Simulation summary

With rVV10, we obtain for ZrGe3S2Se6 [Pm, No. 6] a unit cell volume of 289.1 Å³ and a number of formula units Z of 1. With DFT-r2SCAN, we obtain for rock salt LaO [Fm-3m, No. 225] a unit cell volume (8 atoms) of 136.5 Å³. Calculations on Ag(O2)F2 [C2/m, No. 12] with r2SCAN+rVV10 yield a unit-cell volume (Z = 2) of 146.9 Å³. Calculations on Fe2PtNi [Pmmm] with SevenNet-l3i5 (machine-learned potential) (remark: doubtful: it relaxed to a cell whose proportions differ from the given one's by over 8%) yield a cell volume (4 atoms) of 51.28 Å³. With MACE-MPA-0 (machine-learned potential), we obtain for PtN2 [Pa-3] a volume of the unit cell (12 atoms) of 117.5 Å³. Calculations on K2NaCl3 [P-3m1] with r2SCAN+rVV10 yield a cell volume V of 163.2 Å³ and a number of formula units Z of 1. With OFR2, we obtain for strontium calcium oxide (Sr2CaO3) [P-3m1, No. 164] a unit cell volume of 94.81 Å³, a number of formula units Z of 1 and a volume per atom of 15.80 Å³. With PET-OMat-S (machine-learned potential), we obtain for Hf2SnSiO8 [Pm, No. 6] a cell volume of 137.8 Å³ and a number of formula units Z of 1. Calculations on In5As2Sb3 [Cm, No. 8] with DFT-r2SCAN yield a conventional cell volume (20 atoms) of 648.3 Å³ and a volume per atom of 32.42 Å³. With rev-vdW-DF2, we obtain for SiSe [Cmc21, No. 36] a conventional cell volume of 195.9 Å³ and a number of atoms in the cell of 8. With DFT-PBEsol, we obtain for Ba3Sr intermetallic [P63/mmc, No. 194] a volume of the unit cell (8 atoms) of 456.6 Å³ and a volume per atom of 57.08 Å³. Calculations on magnesium zinc oxide (MgZnO2) [P3m1, No. 156] with rigid-ion Morse (force field) yield a unit cell volume of 47.37 Å³, a number of atoms in the cell of 4 and a volume per atom of 11.84 Å³. Calculations on Zr4SiCdC2 [P-6m2, No. 187] with DFT-r2SCAN yield a conventional cell volume of 138.5 Å³ and a number of formula units Z of 1. Calculations on MnFeAl4 intermetallic [P4/mmm, No. 123] with DFT-r2SCAN yield a cell volume (6 atoms) of 79.98 Å³. Calculations on thallium gold bromide (Tl4AuBr3) [I-43m, No. 217] with r2SCAN+rVV10 yield a cell volume V of 474.1 Å³, a number of atoms in the cell of 16 and a volume per atom of 29.63 Å³. Calculations on MoSTe [P-3m1, No. 164] with DFT (LDA) yield a cell volume of 121.2 Å³, a number of formula units Z of 2 and a volume per atom of 20.20 Å³.